Simulation summary

According to r2SCAN, NaAuF$_{6}$ (R$\bar{3}$, No. 148) has a convex hull distance ΔE$_{hull}$ of 0.0 meV atom⁻¹, a crystal binding energy relative to isolated atoms of 2.85 eV atom⁻¹, a ρ$_{calc}$ of 4.86 g cm⁻³ and a DFT+SOC formation energy of -1.664 eV atom⁻¹.
At the r²SCAN+rVV10 level, CePa$_{2}$O$_{7}$ (Immm, No. 71) shows a ΔH$_{f}$ of -3.73 eV atom⁻¹.